trigonal WInLaO<sub>6</sub> (P-31c) / r²SCAN / hole eff. mass (ab plane): 6.1 m₀ / hole effective mass along [001]: 3.8 m₀
orthorhombic FeI<sub>3</sub>Cl<sub>4</sub> (Imm2) / r2SCAN+U+rVV10 / hole eff. mass (a direction): 3.1 m₀ / effective mass of holes in the b direction: 4.7 m₀ / hole effective mass along [001]: 5.8 m₀
NaHg2TcO4 (I-4m2) / r2SCAN+rVV10 / hole eff. mass (ab plane): 0.61 m₀ / hole effective mass along [001]: 0.76 m₀
triclinic C<sub>15</sub>H<sub>8</sub>O<sub>7</sub>S (P-1) / r2SCAN+rVV10 / hole mass 11° off [1−10]: 6.0 m₀ / hole effective mass m<sub>h</sub>* at 15° from [001]: 33 m₀
tetragonal Pa<sub>2</sub>CoBiO<sub>8</sub> (I-4) / r2SCAN+U / hole eff. mass (ab plane): 0.81 m₀
rhombohedral Zn<sub>3</sub>CeRb<sub>2</sub>F<sub>12</sub> (R-3m) / r²SCAN / hole eff. mass (ab plane): 0.96 m₀
monoclinic bismuth sulfate (C2/c) / r²SCAN / effective mass of holes in the b direction: 1.4 m₀ / m<sub>h</sub>* (7° from a): 2.1 m₀ / hole mass 7° off the ab-plane normal: 6.0 m₀
C4H20MnN4Te2 (C2/c) / r2SCAN+rVV10 / hole effective mass m<sub>h</sub>* at 7° from [001]: 3.2 m₀ / hole effective mass at 7° from the a* axis: 8.9 m₀ / effective mass of holes in the b direction: 15 m₀
CrB2O6 (Ibam) / r²SCAN / hole effective mass along [001]: 1.4 m₀ / effective mass of holes in the b direction: 11 m₀ / hole eff. mass (a direction): 26 m₀
rhombohedral Pd<sub>4</sub>BaO<sub>8</sub> (R-3m) / r²SCAN / hole eff. mass (ab plane): 3.6 m₀ / hole effective mass along [001]: 36 m₀
monoclinic Sb<sub>2</sub>O<sub>5</sub>C (Cm) / r2SCAN+rVV10 / hole effective mass at 6° from the a* axis: 1.2 m₀ / effective mass of holes in the b direction: 1.5 m₀ / hole effective mass m<sub>h</sub>* at 6° from [001]: 3.1 m₀
monoclinic LuO<sub>2</sub>H<sub>2</sub>Br (P2<sub>1</sub>/m) / r2SCAN+rVV10 / hole eff. mass (a direction): 1.3 m₀ / effective mass of holes in the b direction: 2.0 m₀ / out-of-plane hole effective mass (⊥ ab): 7.4 m₀
monoclinic ZnFeO<sub>5</sub>P (Cc) / r2SCAN+U / hole effective mass along [001]: 0.86 m₀ / effective mass of holes in the b direction: 5.3 m₀ / hole effective mass perpendicular to the bc plane: 7.8 m₀
monoclinic CrSnS<sub>2</sub>O<sub>8</sub> (C2/m) / r2SCAN+U / hole mass 19° off [10−1]: 7.2 m₀ / effective mass of holes in the b direction: 19 m₀ / hole mass 21° off the ab-plane normal: 31 m₀
trigonal V<sub>3</sub>K<sub>6</sub>Cl<sub>14</sub> (P3) / r2SCAN+U+rVV10 / hole effective mass along [001]: 18 m₀
tetragonal BiBaKO<sub>4</sub> (I4mm) / r²SCAN / hole eff. mass (ab plane): 5.5 m₀ / hole effective mass along [001]: 2.7 m₀